Formula  Symmetry  Case  Theory  Remark  Result
intermetallic LiHfPd6  P4/mmm  -  r²SCAN  -  imaginary part of the interband dielectric function at 3 eV 15; imaginary part of the interband dielectric function at 5 eV 6.3
SrGeO3  Pm-3m  -  r²SCAN+D4  -  C33 339 GPa; C44 166 GPa; C66 166 GPa
ordered Hf0.5Zr0.5O2  Pc  Mg_Hf-Sc_Hf complex, compositionally ordered alloy  r²SCAN  -  Eb (Mg_Hf (q = -2) + Sc_Hf (q = -1) -> (Mg_Hf-Sc_Hf) (q = -3), positive = bound) -0.28 eV
η-Mo6Fe6C  -  -  r²SCAN  -  first-neighbor distance r(Mo–C) 2.14 Å; shortest Fe–Fe bond length 2.38 Å
Mg2Sc3AlO8 (magnesium scandium aluminum oxide)  R-3m  -  G0W0+BSE  -  Eb^exc of the direct-exciton ground state 0.874 eV; excitation energy of the lowest-lying bright excitonic state 5.939 eV; BSE refractive index at 589 nm 1.921
intermetallic Co5RhPt2  I4mm  -  r²SCAN  -  density of states at the Fermi level with spin-orbit coupling 0.59 per eV per atom; atomisation energy per atom including spin-orbit effects 4.90 eV/atom
Cu2HgSiSe2S2  Fmm2  -  r²SCAN + spin-orbit coupling  The undoped crystal's own electrons and holes change the coefficient by 10 μV/K or more up to 10¹⁸ per cm³ at 600 K and up to 10¹⁹ at 900 K, and the second set's often at heavier doping and lower temperature too. Those values, of which some even have their sign reversed, hang on the gap, and on giving electrons and holes the same relaxation time. r2SCAN usually makes a gap too narrow. HSE06 gives these bands a gap of 1.30 eV  undoped conductivity σ along lattice vector c divided by scattering time τ at 300 K 4.5e-05 ×10¹⁸ per Ω m s; undoped conductivity σ along lattice vector c divided by scattering time τ at 600 K 0.027 ×10¹⁸ per Ω m s; undoped conductivity σ along lattice vector c divided by scattering time τ at 900 K 0.27 ×10¹⁸ per Ω m s
orthorhombic Sb2Se3  Pnma  As_Se, 4c position, (x, y, z) = (0.37, 0.25, 0.55), growth chemical potentials minimizing the defect's E_form  r²SCAN+rVV10 with HSE06 band edges  -  formation energy E_f of the defect with charge +1 for a Fermi level at the top of the valence band 0.05 eV; formation energy E_f of the defect with charge 0 for a Fermi level at the top of the valence band 1.03 eV; formation energy E_f of the defect with charge -1 for a Fermi level at the top of the valence band 1.20 eV
Pd5ZnP (palladium zinc phosphide)  P4/mmm  -  r²SCAN  -  first-neighbor distance r(Pd–P) 2.40 Å; first-neighbor distance r(Pd–Zn) 2.75 Å
Ba2P2TeO9  P-1  -  r²SCAN  -  rate of change of the band gap with pressure 3.3 meV/GPa; computed V(dE_g/dV) -0.18 eV; computed rate of change of the minimum vertical gap with the natural logarithm of volume -0.05 eV; bulk modulus 53.5 GPa
In4GaAs4Sb  Cm  neutral As vacancy (site 1 of 4), 30-atom cell  r²SCAN  -  average displacement of first-nearest-neighbor atoms away from the defect site -0.173 Å; maximum atomic displacement in the host lattice 1.090 Å
LiZn(CO3)(OH)  Pmn2_1  (100) surface plane, LiZn(CO3)(OH)-terminated, with LiZn(CO3)(OH) beneath  r²SCAN  -  energy of filled surface states above the top of the valence band 0.22 eV; average surface stress (fxx + fyy)/2 (positive in tension) 0.3 N/m